First-principles data

formula; symmetry; system; theory; remark; result
SrAl2Sb2; R-3m; holes; r2SCAN with spin–orbit coupling; The undoped crystal's own electrons and holes change the coefficient by 10 μV/K or more up to 10¹⁸ per cm³ at 300 K, up to 10¹⁹ at 600 K and up to 10¹⁹ at 900 K, and the second set's often at heavier doping and lower temperature too. Those values, of which some even have their sign reversed, hang on the gap, and on giving electrons and holes the same relaxation time. r2SCAN usually makes a gap too narrow. HSE06 gives these bands a gap of 0.29 eV; "thermoelectric power (TEP) at 600 K with doping of 1e+19 per cubic centimetre 75 uV/K; thermoelectric power (TEP) at 600 K with doping of 1e+20 per cubic centimetre 72 uV/K"
Li2BaMg2Si2; R-3m; holes; HSE06 with spin–orbit coupling; -; "thermoelectric power (TEP) at 600 K with doping of 1e+18 per cubic centimetre -34 uV/K; thermoelectric power (TEP) at 600 K with doping of 1e+19 per cubic centimetre -18 uV/K; thermoelectric power (TEP) at 600 K with doping of 1e+20 per cubic centimetre 96 uV/K; thermoelectric power (TEP) at 600 K with doping of 1e+21 per cubic centimetre 50 uV/K"
4H-SnSe2; P63mc; electrons; HSE06 with spin–orbit coupling; -; "thermoelectric power (TEP) at 600 K with doping of 1e+18 per cubic centimetre -541 uV/K; thermoelectric power (TEP) at 600 K with doping of 1e+19 per cubic centimetre -344 uV/K; thermoelectric power (TEP) at 600 K with doping of 1e+20 per cubic centimetre -163 uV/K; thermoelectric power (TEP) at 600 K with doping of 1e+21 per cubic centimetre -54 uV/K"
Ga2TeSe4; #87; electrons as charge carriers; HSE06 with spin–orbit coupling; -; "thermoelectric power (TEP) at 600 K with doping of 1e+18 per cubic centimetre -614 uV/K; thermoelectric power (TEP) at 600 K with doping of 1e+19 per cubic centimetre -417 uV/K; thermoelectric power (TEP) at 600 K with doping of 1e+20 per cubic centimetre -234 uV/K; thermoelectric power (TEP) at 600 K with doping of 1e+21 per cubic centimetre -98 uV/K"
InAlS3; Cmc21; holes; HSE06 with spin–orbit coupling; -; "thermoelectric power (TEP) at 600 K with doping of 1e+18 per cubic centimetre 752 uV/K; thermoelectric power (TEP) at 600 K with doping of 1e+19 per cubic centimetre 554 uV/K; thermoelectric power (TEP) at 600 K with doping of 1e+20 per cubic centimetre 357 uV/K; thermoelectric power (TEP) at 600 K with doping of 1e+21 per cubic centimetre 173 uV/K"
ScPSe2S2; P-1; holes; r2SCAN with spin–orbit coupling; -; "thermoelectric power (TEP) at 600 K with doping of 1e+18 per cubic centimetre 733 uV/K; thermoelectric power (TEP) at 600 K with doping of 1e+19 per cubic centimetre 535 uV/K; thermoelectric power (TEP) at 600 K with doping of 1e+20 per cubic centimetre 338 uV/K; thermoelectric power (TEP) at 600 K with doping of 1e+21 per cubic centimetre 148 uV/K"
BaAl2Si2; Pnma; electrons; r2SCAN with spin–orbit coupling; The undoped crystal's own electrons and holes change the coefficient by 10 μV/K or more up to 10²⁰ per cm³ at 300 K, up to 10²⁰ at 600 K and up to 10²⁰ at 900 K, and the second set's often at heavier doping and lower temperature too. Those values, of which some even have their sign reversed, hang on the overlap, and on giving electrons and holes the same relaxation time. r2SCAN can close a real gap. HSE06 gives these bands no gap; "thermoelectric power (TEP) at 600 K with doping of 1e+18 per cubic centimetre -9 uV/K; thermoelectric power (TEP) at 600 K with doping of 1e+19 per cubic centimetre -11 uV/K; thermoelectric power (TEP) at 600 K with doping of 1e+20 per cubic centimetre -27 uV/K; thermoelectric power (TEP) at 600 K with doping of 1e+21 per cubic centimetre -33 uV/K"
La3TaO7; #2; hole transport; r2SCAN with spin–orbit coupling; The holes are so heavy that they may hop rather than move in bands, which the calculation assumes; "thermoelectric power (TEP) at 600 K with doping of 1e+18 per cubic centimetre 827 uV/K; thermoelectric power (TEP) at 600 K with doping of 1e+19 per cubic centimetre 628 uV/K; thermoelectric power (TEP) at 600 K with doping of 1e+20 per cubic centimetre 430 uV/K; thermoelectric power (TEP) at 600 K with doping of 1e+21 per cubic centimetre 232 uV/K"
strontium tetraphosphate; #2; electrons as charge carriers; HSE06 with spin–orbit coupling; -; "thermoelectric power (TEP) at 600 K with doping of 1e+18 per cubic centimetre -490 uV/K; thermoelectric power (TEP) at 600 K with doping of 1e+19 per cubic centimetre -294 uV/K; thermoelectric power (TEP) at 600 K with doping of 1e+20 per cubic centimetre -122 uV/K"
Zn2Si2As3P; #5; hole transport; r2SCAN with spin–orbit coupling; -; "thermoelectric power (TEP) at 600 K with doping of 1e+18 per cubic centimetre 565 uV/K; thermoelectric power (TEP) at 600 K with doping of 1e+19 per cubic centimetre 373 uV/K; thermoelectric power (TEP) at 600 K with doping of 1e+20 per cubic centimetre 207 uV/K; thermoelectric power (TEP) at 600 K with doping of 1e+21 per cubic centimetre 90 uV/K"
Ba2Cu2O3; C2/m; holes; HSE06 with spin–orbit coupling; -; "thermoelectric power (TEP) at 600 K with doping of 1e+18 per cubic centimetre 848 uV/K; thermoelectric power (TEP) at 600 K with doping of 1e+19 per cubic centimetre 650 uV/K; thermoelectric power (TEP) at 600 K with doping of 1e+20 per cubic centimetre 452 uV/K; thermoelectric power (TEP) at 600 K with doping of 1e+21 per cubic centimetre 255 uV/K"
tetradymite-type Bi2TeSe2; -; hole transport; HSE06 with spin–orbit coupling; -; "thermoelectric power (TEP) at 600 K with doping of 1e+19 per cubic centimetre 270 uV/K; thermoelectric power (TEP) at 600 K with doping of 1e+20 per cubic centimetre 235 uV/K; thermoelectric power (TEP) at 600 K with doping of 1e+21 per cubic centimetre 106 uV/K"
silver(I) fluoride; #194; hole transport; r2SCAN with spin–orbit coupling; The undoped crystal's own electrons and holes change the coefficient by 10 μV/K or more up to 10¹⁹ per cm³ at 300 K, up to 10²⁰ at 600 K and up to 10²¹ at 900 K, and the second set's often at heavier doping and lower temperature too. Those values, of which some even have their sign reversed, hang on the gap, and on giving electrons and holes the same relaxation time. r2SCAN usually makes a gap too narrow. HSE06 gives these bands a gap of 1.43 eV; "thermoelectric power (TEP) at 600 K with doping of 1e+18 per cubic centimetre -99 uV/K; thermoelectric power (TEP) at 600 K with doping of 1e+19 per cubic centimetre -85 uV/K; thermoelectric power (TEP) at 600 K with doping of 1e+20 per cubic centimetre 116 uV/K; thermoelectric power (TEP) at 600 K with doping of 1e+21 per cubic centimetre 245 uV/K"
LaCuMgSe3; #11; hole transport; HSE06 with spin–orbit coupling; -; "thermoelectric power (TEP) at 600 K with doping of 1e+18 per cubic centimetre 628 uV/K; thermoelectric power (TEP) at 600 K with doping of 1e+19 per cubic centimetre 430 uV/K; thermoelectric power (TEP) at 600 K with doping of 1e+20 per cubic centimetre 237 uV/K; thermoelectric power (TEP) at 600 K with doping of 1e+21 per cubic centimetre 70 uV/K"
BiInSe3; #160; electrons as charge carriers; HSE06 with spin–orbit coupling; -; "thermoelectric power (TEP) at 600 K with doping of 1e+18 per cubic centimetre -421 uV/K; thermoelectric power (TEP) at 600 K with doping of 1e+19 per cubic centimetre -233 uV/K; thermoelectric power (TEP) at 600 K with doping of 1e+20 per cubic centimetre -104 uV/K"
Sr3Ag2Sc2O5S2; #139; hole transport; HSE06 with spin–orbit coupling; -; "thermoelectric power (TEP) at 600 K with doping of 1e+18 per cubic centimetre 676 uV/K; thermoelectric power (TEP) at 600 K with doping of 1e+19 per cubic centimetre 478 uV/K; thermoelectric power (TEP) at 600 K with doping of 1e+20 per cubic centimetre 280 uV/K; thermoelectric power (TEP) at 600 K with doping of 1e+21 per cubic centimetre 89 uV/K"
Ba6Sc2W3O18; #166; hole transport; r2SCAN with spin–orbit coupling; -; "thermoelectric power (TEP) at 600 K with doping of 1e+18 per cubic centimetre 838 uV/K; thermoelectric power (TEP) at 600 K with doping of 1e+19 per cubic centimetre 640 uV/K; thermoelectric power (TEP) at 600 K with doping of 1e+20 per cubic centimetre 441 uV/K; thermoelectric power (TEP) at 600 K with doping of 1e+21 per cubic centimetre 243 uV/K"
TlYS2; #166; electrons as charge carriers; HSE06 with spin–orbit coupling; -; "thermoelectric power (TEP) at 600 K with doping of 1e+18 per cubic centimetre -675 uV/K; thermoelectric power (TEP) at 600 K with doping of 1e+19 per cubic centimetre -477 uV/K; thermoelectric power (TEP) at 600 K with doping of 1e+20 per cubic centimetre -281 uV/K; thermoelectric power (TEP) at 600 K with doping of 1e+21 per cubic centimetre -108 uV/K"
CsTmS2; #166; electrons as charge carriers; DFT-HSE06; -; "thermoelectric power (TEP) at 600 K with doping of 1e+18 per cubic centimetre -595 uV/K; thermoelectric power (TEP) at 600 K with doping of 1e+19 per cubic centimetre -398 uV/K; thermoelectric power (TEP) at 600 K with doping of 1e+20 per cubic centimetre -208 uV/K; thermoelectric power (TEP) at 600 K with doping of 1e+21 per cubic centimetre -67 uV/K"
InNb3O9; #4; electrons as charge carriers; r2SCAN with spin–orbit coupling; -; "thermoelectric power (TEP) at 600 K with doping of 1e+18 per cubic centimetre -623 uV/K; thermoelectric power (TEP) at 600 K with doping of 1e+19 per cubic centimetre -426 uV/K; thermoelectric power (TEP) at 600 K with doping of 1e+20 per cubic centimetre -236 uV/K; thermoelectric power (TEP) at 600 K with doping of 1e+21 per cubic centimetre -89 uV/K"
SrAg2O4; #88; electrons as charge carriers; HSE06 with spin–orbit coupling; -; "thermoelectric power (TEP) at 600 K with doping of 1e+18 per cubic centimetre -704 uV/K; thermoelectric power (TEP) at 600 K with doping of 1e+19 per cubic centimetre -506 uV/K; thermoelectric power (TEP) at 600 K with doping of 1e+20 per cubic centimetre -309 uV/K; thermoelectric power (TEP) at 600 K with doping of 1e+21 per cubic centimetre -125 uV/K"
half-Heusler ErAuSn; F-43m; electrons; r2SCAN with spin–orbit coupling; The undoped crystal's own electrons and holes change the coefficient by 10 μV/K or more up to 10²⁰ per cm³ at 300 K, up to 10²⁰ at 600 K and up to 10²⁰ at 900 K, and the second set's often at heavier doping and lower temperature too. Those values hang on the overlap, and on giving electrons and holes the same relaxation time. r2SCAN can close a real gap. In the DFT code and without spin-orbit coupling, HSE06 gives these bands a gap of 0.20 eV; "thermoelectric power (TEP) at 600 K with doping of 1e+18 per cubic centimetre -40 uV/K; thermoelectric power (TEP) at 600 K with doping of 1e+19 per cubic centimetre -48 uV/K; thermoelectric power (TEP) at 600 K with doping of 1e+20 per cubic centimetre -99 uV/K; thermoelectric power (TEP) at 600 K with doping of 1e+21 per cubic centimetre -67 uV/K"
Bi2Sn3Te2S4; #166; electrons as charge carriers; HSE06 with spin–orbit coupling; -; "thermoelectric power (TEP) at 600 K with doping of 1e+19 per cubic centimetre -112 uV/K; thermoelectric power (TEP) at 600 K with doping of 1e+20 per cubic centimetre -84 uV/K"
TlErSe2; R-3m; holes; DFT-HSE06; -; "thermoelectric power (TEP) at 600 K with doping of 1e+18 per cubic centimetre 425 uV/K; thermoelectric power (TEP) at 600 K with doping of 1e+19 per cubic centimetre 233 uV/K; thermoelectric power (TEP) at 600 K with doping of 1e+20 per cubic centimetre 84 uV/K"